DFT results

r2SCAN+rVV10 gives C20H30N10P2PtS2 (P-1) an average volume per atom of 9.2 Å³ per atom. r2SCAN+rVV10 predicts that a random alloy of Ga0.933Mn0.067Sb (F-43m) has an average volume per atom of 28.5 Å³ per atom. r2SCAN+rVV10 predicts that Rb3Y3NpS8 (R-3m) has an average volume per atom of 28.7 Å³ per atom. PET-MAD-S 1.6 (machine-learned potential) gives In2Cu2BiSb (P-4m2) (at 1 GPa) an average volume per atom of 22.6 Å³ per atom. EAM (force field) gives ZrPtNi4 (F-43m) an average volume per atom of 12.7 Å³ per atom. r2SCAN meta-GGA gives Ti3TaPd2 (P4/mmm) an average volume per atom of 16.3 Å³ per atom. r2SCAN meta-GGA predicts that NbCuP2 (Pnma) has an average volume per atom of 14.5 Å³ per atom. DFT-LDA predicts that YGe2 (P6/mmm) has an average volume per atom of 20.7 Å³ per atom.